Simulation summary

Q: What does DFT (r2SCAN) give for calcium lanthanum platinum silicide (CaLaPtSi$_{3}$) [Fmmm, #69]?
A: The formation energy per atom is -1.0 eV/atom.

Task: estimate the DFT (r2SCAN) result for barium calcium zirconium oxide (Ba$_{4}$CaZr$_{5}$O$_{15}$) [P4/m, #83].
Answer: formation energy per atom -3.6 eV/atom

Task: estimate the DFT (r2SCAN) result for AcWO$_{4}$Cl [C2/m, #12].
Answer: formation energy per atom -2.9 eV/atom

Q: What does DFT (r2SCAN) give for Ni5BeGeSi [Amm2]?
A: The formation energy per atom is -0.4 eV/atom.

Task: estimate the PET-OMAD-S (machine-learned potential) result for SrCuBi [P-6m2].
Answer: formation energy per atom -0.5 eV/atom

Q: What does optB88-vdW give for calcium cobalt oxide (Ca$_{2}$CoO$_{3}$) [P$\bar{3}$m1, #164] (remark: doubtful: it includes the strain energy of another functional's geometry)?
A: The formation energy per atom is -2.5 eV/atom.

Task: estimate the DFT (r2SCAN) result for Ba$_{4}$LiZn intermetallic [P4/mmm, #123].
Answer: formation energy per atom -0.1 eV/atom

Task: estimate the DFT (LDA) result for tantalum vanadium germanide (TaVGe) [P$\bar{6}$2m, #189] (remark: doubtful: it includes the strain energy of another functional's geometry).
Answer: formation energy per atom -0.4 eV/atom

Task: estimate the rMS-RPBEl result for scandium zirconium nitride (Sc$_{2}$ZrN$_{3}$) [P$\bar{3}$m1, #164].
Answer: formation energy per atom -1.8 eV/atom

Q: What does hybrid DFT (HSE06) give for TaMoRuIr$_{5}$ intermetallic [Pmm2, #25] (remark: doubtful: it includes the strain energy of another functional's geometry)?
A: The formation energy per atom is -0.6 eV/atom.

Task: estimate the DFT (r2SCAN) result for PdAu$_{5}$Zn$_{4}$ intermetallic [P4/mmm, #123].
Answer: formation energy per atom -0.2 eV/atom

Task: estimate the DFT (r2SCAN) result for cesium potassium thallium fluoride (Cs$_{2}$K$_{3}$TlF$_{6}$) [C2/m, #12].
Answer: formation energy per atom -2.7 eV/atom

Task: estimate the revPBE+D3 result for potassium silver indium selenide (K$_{2}$AgIn$_{3}$Se$_{6}$) [C2/c, #15].
Answer: formation energy per atom -0.7 eV/atom

Task: estimate the DFT (r2SCAN) result for K3Ag2HP4O14 [P-1].
Answer: formation energy per atom -2.0 eV/atom

Q: What does PET-OMAD-S (machine-learned potential) give for B$_{5}$AlN$_{4}$P$_{2}$ [R3, #146]?
A: The formation energy per atom is -0.7 eV/atom.

Task: estimate the DFT (r2SCAN) result for Cu4MgNd [F-43m].
Answer: formation energy per atom -0.2 eV/atom

Q: What does r2SCAN+rVV10 give for EuZrSb2 [R-3m]?
A: The formation energy per atom is -1.1 eV/atom.

Task: estimate the DFT (LDA) result for TaSiP [P4/nmm, #129].
Answer: formation energy per atom -0.7 eV/atom

Q: What does DFT (r2SCAN) give for potassium hydride (K$_{2}$H) [P$\bar{3}$m1, #164]?
A: The formation energy per atom is -0.1 eV/atom.

Task: estimate the TPSS result for Fe2CoNi4W [P4/mmm] (1 + 1 superlattice) (remark: doubtful: it includes the strain energy of another functional's geometry).
Answer: formation energy per atom 0.0 eV/atom

Q: What does PBEsol+D3(BJ) give for Hg$_{3}$S$_{2}$Te [P3m1, #156]?
A: The formation energy per atom is -0.2 eV/atom.

Task: estimate the hybrid DFT (HSE06) result for bismuth nickel oxide (BiNiO$_{4}$) [I4$_{1}$md, #109].
Answer: formation energy per atom -0.8 eV/atom

Task: estimate the r2SCAN+rVV10 result for CeLa3Rb4Se8 [R-3m].
Answer: formation energy per atom -2.1 eV/atom

Task: estimate the DFT (r2SCAN) result for thorium molybdenum nitride (Th$_{3}$Mo$_{2}$N$_{7}$) [Pm, #6].
Answer: formation energy per atom -1.3 eV/atom